DFT results

Task: estimate the DFT-r2SCAN result for hexagonal UPt₃.
Answer: U 6d orbital occupancy per atom 3.0, DOS-weighted average of E − E_F over occupied U 6d states -3.89 eV, U 5f orbital occupancy per atom 2.8, DOS-weighted average of E − E_F over occupied U 5f states -1.24 eV, Pt 5d orbital occupancy per atom 8.8 and DOS-weighted average of E − E_F over occupied Pt 5d states -3.50 eV

Task: estimate the HISS result for XA-type Fe₂CoSi (remark: doubtful: the run may have ended in a false, metastable or unconverged electronic or spin state).
Answer: lowest optical phonon frequency at Γ (imaginary shown as negative) -380.9 cm-1